DFT results

According to HSE06 hybrid DFT, rhombohedral TlMg$_2$SbTe$_4$ (R-3m) has a calculated least direct gap of 0.52 eV and a calculated band gap with spin-orbit coupling of 0.15 eV. Measurements on Al2Te3 (phase not stated) find a band gap of 2.5 eV. According to HSE06 hybrid DFT, orthorhombic Al$_2$Te$_3$ (Imm2) has a calculated band gap of 1.8 eV.